At the r²SCAN level, Ag4Al3 [No. 2] shows a G of 36.0 GPa, a Young's modulus E of 96.8 GPa, a Poisson ratio (ν) of 0.35, a volumetric mass density of 7.43 g/cm^3, a B of 103 GPa and a universal anisotropy of 1.1.
At the GGA-PBEsol level, FeP15Tb16 [No. 229] shows a G of 57 GPa and a Young's modulus E of 141 GPa.